Computed values

Formula & Space group & System & Theory & Remark & Result \\
\hline
BCaKN$_{2}$ & I$\bar{4}$m2 & - & HSE & - & cell volume per atom 21 Å3/atom \\
cerium palladium antimonide (CePdSb$_{2}$) & P4/nmm & neutral Sb vacancy (4-fold site), vs. pure elements, 32 atoms/cell & GGA-PBEsol & - & formation enthalpy 2.3 eV \\
cesium lithium barium fluoride (CsLiBaF$_{4}$) & Cmcm & - & r²SCAN & - & energy separation between the two highest valence bands 0.00 eV \\
La$_{4}$IrSn$_{2}$ intermetallic & C2/m & - & r²SCAN & - & elastic constant C$_{44}$ 30.2 GPa; elastic constant C$_{55}$ 21.9 GPa; elastic constant C$_{66}$ 22.3 GPa; elastic constant C$_{15}$ 2.2 GPa; elastic constant C$_{25}$ -5.4 GPa; elastic constant C$_{35}$ -1.6 GPa \\
In3GaAl2As6 & Cm & neutral Al-on-In antisite (site 1 of 3), 36-atom cell, from the pure elements & r²SCAN & - & formation enthalpy -0.5 eV \\
calcium tin phosphide (Ca$_{5}$Sn$_{2}$P$_{6}$) & Pbam & absolute temperature 300 K & r²SCAN & - & lattice heat conductivity 2.2 W/m-K; lattice thermal conductivity κ$_{l}$ in the absence of isotopic disorder 2.2 W/m-K; lattice thermal conductivity of a polycrystal with 100 nm grains 1.7 W/m-K; lattice thermal diffusivity 1.4 mm²/s; constant-volume volumetric heat capacity ρc_v 1.60 MJ/(m³ K); heat-capacity-weighted anharmonic linewidth-to-frequency ratio in percent 2.2 \\
La$_{2}$MgO$_{12}$Sr$_{2}$Ti$_{3}$ & P1 & - & G₀W₀@r²SCAN & or more & electron effective mass m* from one-shot GW along the axis of largest mass 50 m_0 \\
thulium nickel germanide (TmNiGe$_{2}$) & Cmcm & - & r²SCAN & - & principal EFG component V$_{zz}$ at the Ni site -1.30 ×10²¹ V/m²; Ni quadrupolar asymmetry parameter η$_{Q}$ 0.39; absolute value of the nuclear quadrupole coupling constant of nickel 5.08 MHz; highest NQR transition frequency for Ni 2.60 MHz \\